According to r2SCAN+rVV10, trigonal Na$_2$(NH$_3$)$_2$B$_{12}$H$_{12}$ (space group P-3m1, no. 164) has an intralayer electron effective mass of 0.50 m₀, an n-type DOS effective mass of 0.49 m₀, a conduction band effective density of states N$_c$ at 300 K of 8.7e+18 cm^-3, an energy difference between the first and second conduction bands of 1.18 eV, a hole effective mass m$_p$* of 5.3 m₀ and a valence-band density-of-states effective mass of 17 m₀.
At the r2SCAN+rVV10 level, GaH2P3O10·2H2O (space group P2/c) shows an intralayer electron effective mass of 0.51 m₀, an n-type DOS effective mass of 0.51 m₀, a conduction band effective density of states N$_c$ at 300 K of 9.1e+18 cm^-3, an energy difference between the first and second conduction bands of 1.01 eV, a hole effective mass m$_p$* of 6.3 m₀ and an effective hole mass in the layer plane of 5.2 m₀.